DFT results

Compound; Symmetry; Case; Method; Remark; Result
SnIn₂Au₄Sb; I4/mmm; (100) slab, 11.2 Å slab; HSE06; doubtful: it includes the strain energy of another functional's geometry; surface energy 0.39 J/m2
IrRu₃; Pmmn; -; r²SCAN; -; "plasma frequency 7.76 eV; rms Fermi velocity 6.41 ×10⁵ m/s; resistivity times mean free path 5.52 ×10⁻¹⁶ Ω m²; lowest plasma frequency 7.52 eV; highest plasma frequency 8.11 eV; resistivity times mean free path along best axis 4.81 ×10⁻¹⁶ Ω m²"